Computed values

Compound, Symmetry, Method, Result
hexagonal RbZnAs (rubidium zinc arsenide), P6_3/mmc, DFT-PBEsol, cell volume V (Z = 2) 166.6 Å³
monoclinic NiAsSe, P2_1/c, DFT-r2SCAN, volume of the conventional unit cell 205.7 Å³; number of formula units Z 4
Ga4Al2Te3S3, Cm, r2SCAN+rVV10, conventional cell volume (24 atoms) 647.5 Å³
RuPt, P-6m2, DFT-r2SCAN, unit-cell volume 28.95 Å³; number of atoms in the cell 2; volume per atom 14.48 Å³
inverse spinel MgGa2O4, Imma, DFT-PBE, unit cell volume 294.7 Å³; number of formula units Z 4
Ta6GeBi, Pmma, DFT-r2SCAN, unit cell volume (Z = 4) 624.3 Å³
tetragonal intermetallic VPt8, I4/mmm, PET-OMat-S (machine-learned potential), unit cell volume 274.6 Å³; number of atoms in the cell 18; volume per atom 15.26 Å³
TiRhP, F-43m, DFT-r2SCAN, volume of the conventional unit cell 187.6 Å³; number of atoms in the cell 12